* Sr₆Fe(CN₂)₂N₃ (#18), at 300 kelvin: r2SCAN cutoff frequency for 50% of the phonon heat transport in 100 nm grains 58 cm-1, cutoff frequency for 90% of the phonon heat transport in 100 nm grains 186 cm-1
* Ga(SO4)F (C2/c), at 600 K: r2SCAN cutoff frequency for 50% of the phonon heat transport in 100 nm grains 87 cm-1, cutoff frequency for 90% of the phonon heat transport in 100 nm grains 344 cm-1
* SrMg₂S₃ (#164), at 300 kelvin: r2SCAN cutoff frequency for 50% of the phonon heat transport in 100 nm grains 108 cm-1, cutoff frequency for 90% of the phonon heat transport in 100 nm grains 241 cm-1
* LaOS (#64), at 300 kelvin: r2SCAN cutoff frequency for 50% of the phonon heat transport in 100 nm grains 80 cm-1, cutoff frequency for 90% of the phonon heat transport in 100 nm grains 316 cm-1
* CoInGaO₄ (#74), at 600 kelvin: r2SCAN+U cutoff frequency for 50% of the phonon heat transport in 100 nm grains 85 cm-1, cutoff frequency for 90% of the phonon heat transport in 100 nm grains 225 cm-1
* Ga₂CrVO₆ (#146), at 300 kelvin: r2SCAN+U cutoff frequency for 50% of the phonon heat transport in 100 nm grains 110 cm-1, cutoff frequency for 90% of the phonon heat transport in 100 nm grains 288 cm-1
* Na5MnO4 (Pmn21), at 300 K: r2SCAN+U cutoff frequency for 50% of the phonon heat transport in 100 nm grains 57 cm-1, cutoff frequency for 90% of the phonon heat transport in 100 nm grains 224 cm-1
* Mg5CdO6 (C2/m), at 300 K: r2SCAN cutoff frequency for 50% of the phonon heat transport in 100 nm grains 123 cm-1, cutoff frequency for 90% of the phonon heat transport in 100 nm grains 362 cm-1
* TaTe₄ (#130), at 300 kelvin: r2SCAN+rVV10 cutoff frequency for 50% of the phonon heat transport in 100 nm grains 37 cm-1, cutoff frequency for 90% of the phonon heat transport in 100 nm grains 72 cm-1
* La₃FeO₆ (#36), at 300 kelvin: r2SCAN+U cutoff frequency for 50% of the phonon heat transport in 100 nm grains 56 cm-1, cutoff frequency for 90% of the phonon heat transport in 100 nm grains 190 cm-1
* alpha-PbO2-type MnF₂, at 300 kelvin: r2SCAN+U cutoff frequency for 50% of the phonon heat transport in 100 nm grains 76 cm-1, cutoff frequency for 90% of the phonon heat transport in 100 nm grains 235 cm-1
* Li₂CdGeS₄ (#31), at 600 kelvin: r2SCAN cutoff frequency for 50% of the phonon heat transport in 100 nm grains 41 cm-1, cutoff frequency for 90% of the phonon heat transport in 100 nm grains 129 cm-1